Simulation summary

At the GGA-PBEsol level, MoPtTiV (space group #216) shows a unit-cell volume of 231.2 Å³ and a number of formula units Z of 4. At the PBEsol+D3 level, AgAu2CaZn2 (space group #164) shows a unit cell volume (6 atoms) of 106.0 Å³ and a volume per atom of 17.66 Å³. According to GGA-PBEsol, C5Si3W2 (space group #156) has a unit cell volume of 112.8 Å³ and a number of formula units Z of 1. At the r²SCAN level, ReCoSi (space group Ama2) shows a volume of the conventional unit cell of 279.4 Å³ and a number of atoms in the cell of 24. According to rev-vdW-DF2, alpha-PbO2-type germania (space group #60) has a cell volume (12 atoms) of 115.0 Å³. At the r2SCAN+rVV10 level, K2Te7 (space group #167) shows a cell volume V (hexagonal axes, Z = 6) of 1988 Å³ and a volume per atom of 36.82 Å³. At the GGA-PBEsol level, silver (space group #139) shows a volume of the conventional unit cell of 33.58 Å³ and a number of atoms in the cell of 2. According to GGA-PBEsol, Hg2Pt2Ga (space group P4/mbm) has a cell volume V (Z = 2) of 181.2 Å³.